With hybrid DFT (HSE06), we obtain for C on Ga's site next to P on N's site in wurtzite GaN (space group P63mc) (remark: C_Ga–P_N(+5) may not be converged; C_Ga–P_N can rearrange into a lower defect) a net spin moment (charge +5) of 0 μB.
With hybrid DFT (HSE06), we obtain for the Li_Zn–Si_Ga complex in InGaZnO₄ (IGZO) (space group P2/m) (ordered arrangement of the alloy atoms) a net spin moment (charge +1) of 1 μB and a net spin moment (charge 0) of 0 μB.
With hybrid DFT (HSE06), we obtain for the Ti_Zr–Y_Zr complex in m-zirconia a net spin moment (charge 0) of 1 μB, a net spin moment (charge -1) of 0 μB and a net spin moment (charge -2) of 1 μB.
Calculations on F on O's site next to a vacancy of Ti in anatase TiO2 (space group I41/amd) with hybrid DFT (HSE06) (remark: the host may rearrange around F_O–v_Ti(+2)) yield a net spin moment (charge +2) of 3 μB.
With hybrid DFT (HSE06), we obtain for Cl_S in 2H-tungsten disulfide a net spin moment (charge +1) of 0 μB and a net spin moment (charge 0) of 1 μB.
Calculations on V_O in sinoite (disilicon dinitride oxide) with hybrid DFT (HSE06) yield a net spin moment (charge +2) of 0 μB, a net spin moment (charge 0) of 0 μB, a net spin moment (charge -1) of 1 μB and a net spin moment (charge -2) of 0 μB.
Calculations on the Mg_Cu–Zn_Cu complex in cuprite cuprous oxide with hybrid DFT (HSE06) (remark: the host may rearrange around Mg_Cu–Zn_Cu(0)) yield a net spin moment (charge 0) of 0 μB.
Calculations on the Fe_Ga–S_O complex in monoclinic gallium oxide with hybrid DFT (HSE06) yield a net spin moment (charge +2) of 5 μB, a net spin moment (charge 0) of 5 μB and a net spin moment (charge -1) of 4 μB.
Calculations on a vacancy of Ga next to interstitial H in zinc-blende GaSb (space group F-43m) with hybrid DFT (HSE06) yield a net spin moment (charge -1) of 1 μB and a net spin moment (charge -2) of 0 μB.
Calculations on the C_O–Ta_Hf complex in monoclinic hafnium oxide with hybrid DFT (HSE06) (remark: the host may rearrange around C_O–Ta_Hf(+5); C_O–Ta_Hf(+5) may not be converged) yield a net spin moment (charge +5) of 0 μB.
Calculations on the Sr_Hf–Sr_Hf complex in HfZrO₄ (HZO) (space group Pc) (ordered arrangement of the alloy atoms) with hybrid DFT (HSE06) (remark: Sr_Hf–Sr_Hf(-4) can rearrange into a lower defect) yield a net spin moment (charge -4) of 0 μB.
With hybrid DFT (HSE06), we obtain for the F_O–Sn_Zn complex in ZnO (zinc oxide) a net spin moment (charge +3) of 0 μB and a net spin moment (charge +1) of 0 μB.